Q: What does r2SCAN+rVV10 give for trigonal Pd<sub>2</sub>PtBi<sub>6</sub> (P-31m, No. 162)?
A: The density of states at the Fermi energy is 0.48 per eV per atom.

Q: What does r2SCAN meta-GGA give for orthorhombic ZrAuAl (Pnma, No. 62)?
A: The density of states at the Fermi energy is 0.44 per eV per atom.

Q: What does r2SCAN meta-GGA give for tetragonal MnRuGe<sub>4</sub> (I4/mcm, No. 140)?
A: The density of states at the Fermi energy is 0.087 per eV per atom.

Q: What does r2SCAN meta-GGA give for hexagonal CaScAu<sub>2</sub>Si<sub>2</sub> (P-6m2, No. 187)?
A: The density of states at the Fermi energy is 0.45 per eV per atom.

Q: What does r2SCAN meta-GGA give for Ni5Rh2Cu2 (C2/m)?
A: The density of states at the Fermi energy is 0.83 per eV per atom.

Task: estimate the r2SCAN meta-GGA result for Nb2WSi6 (C222).
Answer: density of states at the Fermi energy 0.28 per eV per atom

Q: What does r2SCAN meta-GGA give for La2YAl2 (P4/mbm)?
A: The density of states at the Fermi energy is 1.05 per eV per atom.

Task: estimate the r2SCAN meta-GGA result for orthorhombic Mg<sub>2</sub>Rh<sub>3</sub>Al (Cmmm, No. 65).
Answer: density of states at the Fermi energy 0.35 per eV per atom

Q: What does r2SCAN meta-GGA give for hexagonal HfTi<sub>4</sub>Sn (P6/mmm, No. 191)?
A: The density of states at the Fermi energy is 0.34 per eV per atom.

Q: What does r2SCAN meta-GGA give for cubic Fe<sub>7</sub>Rh (Im-3m, No. 229)?
A: The density of states at the Fermi energy is 0.75 per eV per atom.

Task: estimate the r2SCAN meta-GGA result for hexagonal NdHg<sub>2</sub> (P6/mmm, No. 191).
Answer: density of states at the Fermi energy 0.67 per eV per atom

Task: estimate the r2SCAN meta-GGA result for orthorhombic Ta<sub>6</sub>Mn<sub>5</sub>Fe (Immm, No. 71).
Answer: density of states at the Fermi energy 0.45 per eV per atom

Q: What does r2SCAN meta-GGA give for La2Ga2Al5 (P4/mmm)?
A: The density of states at the Fermi energy is 0.27 per eV per atom.

Task: estimate the r2SCAN+rVV10 result for Ga2GeSb (I-42d).
Answer: density of states at the Fermi energy 0.48 per eV per atom

Q: What does r2SCAN meta-GGA give for orthorhombic ZrPdAl (Cmcm, No. 63)?
A: The density of states at the Fermi energy is 0.69 per eV per atom.

Task: estimate the r2SCAN meta-GGA result for hexagonal Y<sub>8</sub>Ir (P-62m, No. 189).
Answer: density of states at the Fermi energy 0.92 per eV per atom

Q: What does r2SCAN+U+rVV10 give for monoclinic Cr(SO<sub>4</sub>)<sub>2</sub> (C2/m, No. 12)?
A: The density of states at the Fermi energy is 0.20 per eV per atom.

Task: estimate the r2SCAN meta-GGA result for rhombohedral IrPt<sub>4</sub> (R-3m, No. 166).
Answer: density of states at the Fermi energy 1.58 per eV per atom

Task: estimate the r2SCAN+U result for tetragonal CuCrTeO<sub>6</sub> (P4<sub>2</sub>nm, No. 102).
Answer: density of states at the Fermi energy 0.22 per eV per atom

Task: estimate the r2SCAN meta-GGA result for La2Ru3Ga9 (Cmcm).
Answer: density of states at the Fermi energy 0.49 per eV per atom

Q: What does r2SCAN meta-GGA give for orthorhombic Mg<sub>2</sub>Pd<sub>5</sub>As (Pbam, No. 55)?
A: The density of states at the Fermi energy is 0.38 per eV per atom.

Q: What does r2SCAN meta-GGA give for hexagonal LaRh<sub>6</sub>Ge<sub>4</sub> (P-6m2, No. 187)?
A: The density of states at the Fermi energy is 0.34 per eV per atom.

Q: What does r2SCAN meta-GGA give for tetragonal VRuAu (P4/nmm, No. 129)?
A: The density of states at the Fermi energy is 0.49 per eV per atom.

Q: What does r2SCAN meta-GGA give for tetragonal NdCr<sub>2</sub>Si<sub>2</sub> (I4/mmm, No. 139)?
A: The density of states at the Fermi energy is 0.42 per eV per atom.

Task: estimate the r2SCAN meta-GGA result for tetragonal FeNi<sub>15</sub>Cu<sub>4</sub> (P4/mmm, No. 123).
Answer: density of states at the Fermi energy 0.73 per eV per atom

Task: estimate the r2SCAN+rVV10 result for LaPdScTe3 (P21/m).
Answer: density of states at the Fermi energy 0.055 per eV per atom

Task: estimate the r2SCAN meta-GGA result for monoclinic Pt<sub>3</sub>Ga<sub>2</sub>Sn (P2<sub>1</sub>/m, No. 11).
Answer: density of states at the Fermi energy 0.27 per eV per atom

Q: What does r2SCAN+rVV10 give for NbBi2 (I4/mcm)?
A: The density of states at the Fermi energy is 0.68 per eV per atom.

Q: What does r2SCAN meta-GGA give for cubic Co<sub>7</sub>Zn (Fm-3m, No. 225)?
A: The density of states at the Fermi energy is 0.90 per eV per atom.

Task: estimate the r2SCAN meta-GGA result for orthorhombic Ir<sub>4</sub>Au<sub>2</sub>B<sub>3</sub> (Amm2, No. 38).
Answer: density of states at the Fermi energy 0.31 per eV per atom

Q: What does r2SCAN meta-GGA give for Sc4MgIr2Ga (R-3m)?
A: The density of states at the Fermi energy is 0.53 per eV per atom.

Q: What does r2SCAN meta-GGA give for tetragonal CaRhAuGa<sub>2</sub> (P4/nmm, No. 129)?
A: The density of states at the Fermi energy is 0.46 per eV per atom.